Compound  System  Method  Remark  Result
amorphous Hf–Si–N–O (18.2 at.% Hf, 18.2 at.% Si, 18.2 at.% N and 45.5 at.% O)  substitutional manganese on the silicon site, mean of the individual site values  hybrid DFT (HSE06)  this method failed its lab check in oxides; a learned potential made the glass  effective correlation energy U (charge -1) 1.03 eV
amorphous Ta–O (28.6 at.% Ta and 71.4 at.% O)  titanium at an interstitial site, mean of the individual site values  hybrid DFT (HSE06)  this method failed its lab check; a learned potential made the glass; only 2 of 6 sites gave a value  effective correlation energy U (charge +1) 0.89 eV